We ran DFT (r2SCAN) on ScHfCoZn [P4mm, #99] and found that its second-order elastic constant C11 is 181 GPa, its second-order elastic constant C12 is 67.4 GPa, its second-order elastic constant C13 is 76.3 GPa, its second-order elastic constant C33 is 170 GPa, its second-order elastic constant C44 is 76.7 GPa and its second-order elastic constant C66 is 75.2 GPa.
When RhTi3Se6 [R-3] is calculated with DFT (r2SCAN), the second-order elastic constant C11 is 138 GPa, the second-order elastic constant C12 is 38.1 GPa, the second-order elastic constant C13 is 44.6 GPa, the second-order elastic constant C33 is 125 GPa, the second-order elastic constant C44 is 51.2 GPa and the second-order elastic constant C14 is -1.2 GPa.